Simulation summary

[r²SCAN+rVV10] Ba2NiAs3 (Fmmm): hull distance = 114 meV atom⁻¹, atomization energy per atom = 4.00 eV per atom, density of states at the Fermi level = 0.63 per eV per atom, unenhanced Sommerfeld coefficient γ = 8.94 mJ/(mol K²), ρ = 5.87 g/cc
[r2SCAN] Ti₅Fe₄Sb₄ (R3m, rhombohedral): hull distance = 102 meV atom⁻¹, atomization energy per atom = 4.32 eV per atom, density of states at the Fermi level = 0.39 per eV per atom, unenhanced Sommerfeld coefficient γ = 12.1 mJ/(mol K²), ρ = 7.18 g/cc, formation energy with SOC = -0.295 eV per atom
[r2SCAN] La8Co2Pt3 (C2/m): hull distance = 113 meV atom⁻¹, atomization energy per atom = 5.00 eV per atom, density of states at the Fermi level = 0.78 per eV per atom, unenhanced Sommerfeld coefficient γ = 23.9 mJ/(mol K²), ρ = 7.43 g/cc, formation energy with SOC = -0.527 eV per atom
[PBEsol+DMFT] TiAuGeSi (P4/nmm, tetragonal): linear specific heat coefficient γ = 4.920 mJ/(mol K²)